First-principles data

Within GGA-PBEsol, tetragonal PbTiO3 is found to have a minimum optical phonon frequency ω_min at the Γ point (imaginary modes negative) of 89.31 cm-1, a lattice thermal conductivity (κ_xx + κ_yy + κ_zz)/3 at 300 K of 4.591 W/(m K), a 300 K lattice thermal conductivity (LTC) transverse to the c axis of 5.344 W/(m K), a κ_ph ∥ c at 300 K of 3.086 W/(m K) and an isotopically pure lattice thermal conductivity κ_pure at 300 K, averaged over x, y and z of 4.601 W/(m K). In the lab, it shows a thermal conductivity of 2 W/(m K) (single crystal). Within SevenNet-l3i5 (machine-learned potential), Sb2TaMoO8 (I-4) is found to have a minimum optical phonon frequency ω_min at the Γ point (imaginary modes negative) of -112.4 cm-1. Within PET-OMat-S (machine-learned potential), W5Mo3 (R32) is found to have a minimum optical phonon frequency ω_min at the Γ point (imaginary modes negative) of 106.0 cm-1. PtCuAl2 (P4/mmm) was studied in GGA-PBE, where its minimum optical phonon frequency ω_min at the Γ point (imaginary modes negative) equals 85.47 cm-1.